Calculated properties

Sb2AlAs3 (I-4m2) by r2SCAN meta-GGA -> cell volume per atom 28.4 Å³ per atom
K2PdI2Br4 (C2/m) by r2SCAN+rVV10 -> volumetric mass density 4.29 g/cm³, ΔE vs. competing phases 31 meV per atom, E_coh per atom 2.69 eV per atom
CdTe, biaxially strained by -1% in the (110) plane by Stillinger-Weber (force field) -> E_strained − E_unstrained 1.198 meV per atom, average in-plane stress (tensile positive) -0.559 GPa
BaHF (Pnma) by vdW-DF-cx -> volumetric mass density 4.76 g/cm³, ΔE vs. competing phases 5 meV per atom